DFT results

Within r²SCAN+U, NaLiUF6 (P4_2nm, No. 102) is found to have an abs(CQ) for Li of 0.029 MHz and a Li NQR frequency ν_NQR (highest line) of 0.016 MHz.

Within HSE06 + spin-orbit coupling, electrons in AlSiS (R-3m) is found to have an absolute Seebeck coefficient S(T = 300 K) at doping level N = 1e+18 cm⁻³ of -550 μV/K, an absolute Seebeck coefficient S(T = 300 K) at doping level N = 1e+19 cm⁻³ of -352 μV/K, an absolute Seebeck coefficient S(T = 300 K) at doping level N = 1e+20 cm⁻³ of -164 μV/K and an absolute Seebeck coefficient S(T = 300 K) at doping level N = 1e+21 cm⁻³ of -38 μV/K.